r2SCAN meta-GGA run on SrCu2O3 (Cmmm) finished: cell volume = 158.3 Å³, number of atoms in the cell = 12
r2SCAN meta-GGA run on LiThCu4 (F-43m) finished: cell volume (24 atoms) = 373.7 Å³
r2SCAN+rVV10 run on 1T-TiSe2 finished: cell volume = 66.15 Å³, number of formula units Z = 1, volume per atom = 22.05 Å³
r2SCAN+rVV10 run on Ge6Ir4Te3Se3 (R-3) finished: cell volume (hexagonal axes) = 2041 Å³, number of formula units Z = 6
GFN1-xTB (tight binding) run on InGa4AlAs6 (Pmm2) finished: cell volume (Z = 1) = 285.0 Å³
DFT-LDA run on Co3Pd5 (P4/mmm) finished: cell volume = 102.3 Å³, number of formula units Z = 1, volume per atom = 12.79 Å³
HSE06 hybrid DFT run on MgLa2GaN (P4/mmm) finished: cell volume = 113.5 Å³, number of formula units Z = 1
SOGGA run on Al5AsSb4 (Cm) finished: cell volume = 554.2 Å³, number of formula units Z = 2
GGA-PBEsol run on Heusler MnRh2Sn finished: cell volume = 240.5 Å³, number of formula units Z = 4, volume per atom = 15.03 Å³
r2SCAN+D4 run on La5Pt2Bi5 (P-3m1) finished: cell volume = 378.0 Å³, number of atoms in the cell = 12
r2SCAN+SOC run on V4WRu (Cmmm) finished: cell volume (12 atoms) = 163.0 Å³, volume per atom = 13.58 Å³
SevenNet-0+D3(BJ) (machine-learned potential) run on orthorhombic MgSiN2 (Pna21) finished: cell volume (Z = 4) = 169.4 Å³
PET-OMAD-S (machine-learned potential) run on Mg2CdO3 (C2/m) finished: cell volume = 255.9 Å³, number of atoms in the cell = 24, volume per atom = 10.66 Å³
PBEsol+D3(BJ) run on CuAu-I ordered In0.5Ga0.5As (P-4m2) finished: cell volume (4 atoms) = 98.93 Å³
r2SCAN meta-GGA run on HfNi4Pt (F-43m) finished: cell volume = 301.7 Å³, number of atoms in the cell = 24
HSE06 hybrid DFT run on Ag2Al2SSe3 (C2) finished: cell volume = 382.3 Å³, number of formula units Z = 2
r2SCAN meta-GGA run on Li3WO4(OH) (P-1) finished: cell volume = 377.6 Å³, number of atoms in the cell = 40, volume per atom = 9.440 Å³
GGA-PBEsol run on ZrWTi2Si4 (I-4m2) finished: cell volume (Z = 2) = 263.4 Å³, volume per atom = 16.46 Å³
GGA-PBEsol run on CaY2O4 (Cmcm) finished: cell volume (28 atoms) = 387.6 Å³, volume per atom = 13.84 Å³
GGA-PBEsol run on GeGaSbSe4 (I-4m2) finished: cell volume = 333.2 Å³, number of atoms in the cell = 14
GGA-PBE run on CdHgSeTe (P3m1) finished: cell volume = 265.9 Å³, number of atoms in the cell = 8
GGA-PBEsol run on NpBr3 (P63/m) finished: cell volume = 228.6 Å³, number of atoms in the cell = 8, volume per atom = 28.57 Å³
SevenNet-l3i5 (machine-learned potential) run on PtNi3GeSi3 (Pm) finished: cell volume = 106.2 Å³, number of atoms in the cell = 8, volume per atom = 13.28 Å³
GGA-PBEsol run on Si4C3Sn (R3m) finished: cell volume (hexagonal axes) = 328.1 Å³, number of atoms in the cell = 24, volume per atom = 13.67 Å³
r2SCAN+rVV10 run on PdW7Se16 (P1) finished: cell volume (24 atoms) = 504.7 Å³
DFT-LDA run on Ag3Cu (P63/mmc) finished: cell volume (8 atoms) = 119.1 Å³
r2SCAN meta-GGA run on WIr2Co (I4/mmm) finished: cell volume (8 atoms) = 111.1 Å³
GGA-PBEsol run on PuMn2Si2 (I4/mmm) finished: cell volume = 149.9 Å³, number of formula units Z = 2
r2SCAN meta-GGA run on Nd2Cu2Cd (Cmmm) finished: cell volume = 229.8 Å³, number of atoms in the cell = 10
r2SCAN+rVV10 run on RbLiPtBr6 (P312) finished: cell volume = 291.9 Å³, number of atoms in the cell = 9, volume per atom = 32.43 Å³
DFT-LDA run on HfZrTi2N4 (Pmmm) finished: cell volume = 83.26 Å³, number of formula units Z = 1
r2SCAN+rVV10 run on Tl3AlTeI4 (P1) finished: cell volume = 348.2 Å³, number of formula units Z = 1